Simulation summary

With r²SCAN, we obtain for Ca2NCl [R-3m] a S_vib(50 K) of 4.8 J/(mol K), a S_vib(100 K) of 24.8 J/(mol K), a S_vib(200 K) of 68.0 J/(mol K), a S_vib(298 K) of 101.2 J/(mol K), a S_vib(600 K) of 166.4 J/(mol K) and a S_vib(1000 K) of 216.4 J/(mol K).
With r²SCAN, we obtain for Ba5Zn2(BO3)4F2 [#15] a S_vib(50 K) of 62 J/(mol K), a S_vib(100 K) of 192 J/(mol K), a S_vib(200 K) of 415 J/(mol K), a S_vib(298 K) of 582 J/(mol K), a S_vib(600 K) of 935 J/(mol K) and a S_vib(1000 K) of 1228 J/(mol K).
With r2SCAN+rVV10, we obtain for WMoTeSeS2 [#156] an energy above the convex hull of 74 meV per atom, an E_coh of 4.94 eV/atom, an electronic DOS g(E_F) of 0.05 per eV per atom, a bare Sommerfeld coefficient of 0.72 mJ/(mol K²), a crystallographic density D_x of 7.46 g/cm³ and a formation energy per atom including spin-orbit coupling of -0.634 eV/atom.
Calculations on Pt2AgB2 [#139] with r²SCAN yield an energy above the convex hull of 62 meV per atom, an E_coh of 5.43 eV/atom, an electronic DOS g(E_F) of 0.24 per eV per atom, a bare Sommerfeld coefficient of 2.80 mJ/(mol K²), a crystallographic density D_x of 13.53 g/cm³ and a formation energy per atom including spin-orbit coupling of -0.094 eV/atom.
Calculations on HgZnGe2As4 [#82] (element: Hg) with r2SCAN+rVV10, harmonic, at constant volume yield a r²SCAN-calculated harmonic lattice heat capacity C_v at 298 K of 187.2 J/(mol K).
With r²SCAN, we obtain for Sc12Cu5Bi [#71] an energy above the convex hull of 39 meV per atom, an E_coh of 4.14 eV/atom, an electronic DOS g(E_F) of 0.70 per eV per atom, a bare Sommerfeld coefficient of 29.5 mJ/(mol K²), a crystallographic density D_x of 4.72 g/cm³ and a formation energy per atom including spin-orbit coupling of -0.236 eV/atom.
Calculations on Co2PtSiGe [#38] (pressure: 2 GPa) with PBEsol+DMFT yield a Sommerfeld constant of 18.250 mJ/(mol K²).
Calculations on RbLiPa2Te5 [#140] with r2SCAN+rVV10 yield an energy above the convex hull of 13 meV per atom, an E_coh of 4.34 eV/atom, an electronic DOS g(E_F) of 0.26 per eV per atom, a bare Sommerfeld coefficient of 5.49 mJ/(mol K²), a crystallographic density D_x of 6.95 g/cm³ and a formation energy per atom including spin-orbit coupling of -1.152 eV/atom.